Computed values

crystal & space group & method & result \\
\hline
NaGe2N3 & Cmc21 & r²SCAN & unit cell volume 293.8 Å³; number of formula units Z 4; volume per atom 12.24 Å³ \\
CsNaPH & P3m1 & r²SCAN & unit cell volume 110.2 Å³; number of formula units Z 1 \\
VRu$_{2}$Zn & P4/mmm & PET-MAD-S 1.6 (machine-learned potential) & unit cell volume 53.27 Å³; number of formula units Z 1; volume per atom 13.32 Å³ \\
Li$_{2}$HfS$_{3}$ & P2$_{1}$/m & rev-vdW-DF2 & unit cell volume 211.3 Å³; number of atoms in the cell 12 \\
MgGa2Te2 & R-3m & rev-vdW-DF2 & unit cell volume (hexagonal axes, Z = 6) 865.2 Å³ \\
As2TeSeS & P1 & r2SCAN+D4 & unit cell volume (Z = 1) 143.7 Å³ \\
Ag$_{6}$CrCl$_{12}$ & R-3 & r²SCAN & unit cell volume (hexagonal axes) 1332 Å³; number of formula units Z 3; volume per atom 23.36 Å³ \\
Au2C & P42/mnm & PBEsol & unit cell volume (Z = 2) 91.19 Å³ \\
Pb$_{6}$Sc$_{7}$Hf$_{8}$N$_{12}$ & C2/m & r²SCAN & unit cell volume 1038 Å³; number of atoms in the cell 66 \\
TaNb$_{4}$Si$_{3}$ & I4/mcm & r²SCAN & unit cell volume 511.4 Å³; number of formula units Z 4 \\
WTa$_{3}$ & Immm & EAM (force field) & unit cell volume (Z = 2) 138.7 Å³ \\
Sm$_{6}$Cu$_{16}$Al$_{7}$ & Fm-3m & r²SCAN & unit cell volume (Z = 4) 1904 Å³ \\